Computed values

Task: estimate the r2SCAN+U+rVV10 result for HgWCl4 (space group P-1).
Answer: enthalpy of formation -0.93 eV/atom

Q: What does r2SCAN give for Y2Pt2In (space group P4/mbm)?
A: The unit-cell edge length a is 7.766 Å, the unit-cell parameter c is 3.643 Å, the calculated density is 10.32 g/cm^3, the average nearest-neighbour interatomic distance is 2.889 Å, the shortest Y–X distance (X in the first shell) is 2.850 Å and the largest Y–ligand distance in the first coordination shell is 2.977 Å.

Q: What does r2SCAN give for Sr2AmOsO6 (space group P21/c)?
A: The absolute value of the spin moment μ_S at the Am site (SOC included) is 4.86 μB, the absolute value of the spin moment μ_S at the Os site (SOC included) is 1.19 μB and the total spin moment M_spin with spin–orbit coupling (SOC) is 2.94 μB per formula unit.

Task: estimate the r2SCAN result for CdZn4Te4S (space group I-4).
Answer: enthalpy of formation -0.62 eV/atom